Computed values

formula	symmetry	system	functional	result	experiment
Sr3MgSi2O8 (tristrontium magnesium disilicate)	C2/c	-	DFT (r2SCAN)	Sr RMS displacement per axis at 0 K 0.042 Å; Mg RMS displacement per axis at 0 K 0.049 Å; Si RMS displacement per axis at 0 K 0.040 Å; O RMS displacement per axis at 0 K 0.060 Å	-
ZrO2(100) [Pca2_1]/MgTi2O5(110) [Cmcm] stack	-	-	r2SCAN+rVV10	work of separation 1.48 J m-2; d_min (film–substrate) 1.90 Å; interface dipole Δ 0.87 eV	-
Nb3Ir5	Cmmm	-	DFT (r2SCAN)	product of resistivity and electron mean free path along the least favourable axis 15.1 ×10⁻¹⁶ Ω m²	-
CdAu2Sr	R-3m	with the lattice vectors of SrAu2In	hybrid DFT (HSE06)	density of electronic states g(E) within roughly 0.2 eV on either side of the Fermi level 0.379 states/eV per atom; average Fermi velocity 9.580 10⁵ m/s	-
AlMn2Ge	I4mm	-	PET-OMat-S (machine-learned potential)	elastic constant C44 66.92 GPa; Voigt-Reuss-Hill Poisson ratio ν_VRH 0.249; vL (polycrystal) 6.167 km s⁻¹; transverse wave speed cT in a polycrystalline solid 3.563 km s⁻¹; θD from the mean sound velocity 491.9 K	-
cinnabar-type mercury selenide	P3_221	-	r2SCAN+rVV10	linear thermal expansion coefficient αa at 300 K 17.6 10⁻⁶/K; thermal expansion coefficient along the b axis at 300 K 17.6 10⁻⁶/K; αc(300 K) 21.0 10⁻⁶/K	HgSe (F-43m): linear thermal expansion coefficient 5.5 10⁻⁶/K (300 K); HgSe (sphalerite, F-43m): linear thermal expansion coefficient 5.46 10⁻⁶/K (300 K)
ordered CaSe0.75S0.25	P4/mmm	-	r2SCAN+rVV10	convex hull distance ΔE_hull 9 meV/atom; energy of cohesion 4.87 eV/atom; ρ 3.56 g/cm³	-
Co2NbTi5Zr2	P4/mbm	-	DFT (r2SCAN)	real part ε1 of the complex permittivity for 633 nm light -2.3; imaginary part of the dielectric function at 633 nm 28	-